SrLa$_3$Te$_4$ in Cmmm, No. 65, (110) surface, terminated by half a plane of SrLa, with 2 Te beneath by r2SCAN+rVV10 -> WF 3.0 eV
BiInO3 in Pnma, holes by HSE06 + spin-orbit coupling -> S (300 K, doping 1e+18 cm⁻³) 683 μV K⁻¹, S (300 K, doping 1e+19 cm⁻³) 485 μV K⁻¹, S (300 K, doping 1e+20 cm⁻³) 290 μV K⁻¹, S (300 K, doping 1e+21 cm⁻³) 118 μV K⁻¹
ordered GeTe$_{0.5}$Se$_{0.5}$ in R$\bar{3}$m, No. 166, (0001) surface, terminated by half a plane of Ge, with Te beneath, from the bulk band edges by DFT (r2SCAN) -> valence band maximum below the vacuum level 4.2 eV
Ba$_2$Zn$_5$In in Cmcm, No. 63 by DFT (r2SCAN) -> intensity reflection coefficient at 450 nm 47 %, intensity reflection coefficient at 550 nm 54 %, intensity reflection coefficient at 633 nm 63 %, intensity reflection coefficient at 650 nm 65 %
NbV$_3$C$_2$P$_2$ in P3m1, No. 156 by DFT (r2SCAN) -> interband part of Im ε(ω) at a photon energy of 3 eV 13, interband part of Im ε(ω) at a photon energy of 5 eV 12
Ti$_2$Mn$_3$Ge in P6$_3$/mmc, No. 194 by DFT (r2SCAN) -> formation energy per atom -0.3 eV atom⁻¹
NaNbO$_2$ in P6$_3$/mmc, No. 194, hole carriers by HSE06 + spin-orbit coupling -> S (600 K, doping 1e+18 cm⁻³) 545 μV K⁻¹, S (600 K, doping 1e+19 cm⁻³) 348 μV K⁻¹, S (600 K, doping 1e+20 cm⁻³) 165 μV K⁻¹, S (600 K, doping 1e+21 cm⁻³) 54 μV K⁻¹
zircon-type ScVO4 in I41/amd, interstitial V, in the growth that favours it most by r2SCAN with HSE06 band edges (remark: further charges may be stable) -> E$_{form}$ (E$_F$ at midgap) 0.15 eV
ordered Hg$_{0.2}$Cd$_{0.8}$Se in R3m, No. 160 by hybrid DFT (HSE06) -> calculated band gap 1.0 eV
Rb4Mg3H10 in Cmce, (010) surface, ending in RbH over Mg, from the bulk band edges by hybrid DFT (HSE06) -> CBM depth below vacuum -0.4 eV
CaPd$_2$P$_2$ in I4/mmm, No. 139 by DFT (r2SCAN) -> electronic DOS at the Fermi energy 0.35 per eV per atom
TeAsCl in P6$_3$mc, No. 186 by r2SCAN+D3(BJ) -> electron band mass 0.21 mₑ